Calculated properties

Sr3Ca7 intermetallic (C2/m) / r2SCAN / C44 13.5 GPa / C55 4.4 GPa / C66 12.7 GPa / C15 3.6 GPa / C25 0.1 GPa / C35 -4.0 GPa
CeSe4Cl6 (P-1) / r2SCAN / r2SCAN gap without SOC 1.58 eV
CrAsSe3 (Pnma), at 300 K / r²SCAN+rVV10 / intragrain lattice thermal conductivity along a for a grain size of 100 nm 1.0 W/m·K / intragrain lattice thermal conductivity along b for a grain size of 100 nm 5.6 W/m·K / grain-interior phonon thermal conductivity parallel to c at 100 nm grain size 0.51 W/m·K
Ni7Ge2Si (I4/mmm) / r2SCAN / plasma frequency 4.16 eV / Fermi velocity vF (rms) 4.28 ×10⁵ m/s / bulk resistivity × electron mean free path 12.7 ×10⁻¹⁶ Ω m² / ωp,min 4.06 eV / maximum plasma frequency 4.35 eV / product of bulk resistivity and mean free path (ρ0λ) along the optimal axis 10.9 ×10⁻¹⁶ Ω m²
titanium(IV) oxide (TiO2) (Pna2_1) / PBEsol+DMFT / calculated VBM–CBM gap 5.08 eV [experiment: TiO2 (phase not stated): band gap = 3.03 eV (0 K, direct)]
CaAuInGa intermetallic (Amm2) / r2SCAN / C11 98.1 GPa / C12 59.2 GPa / C13 35.0 GPa / C22 126 GPa / C23 43.8 GPa / C33 119 GPa
columbite magnesium metaniobate, vacant oxygen site, site 8d at 0.08 0.12 0.59 / HSE06 (remark: further charges may be stable) / (−/2−) charge transition level above the VBM 4.64 eV / (−/2−) charge transition level below the CBM 0.67 eV
Zr2Nb3W intermetallic (R-3m) / r2SCAN / ρλ product along the least favorable axis 8.48 ×10⁻¹⁶ Ω m²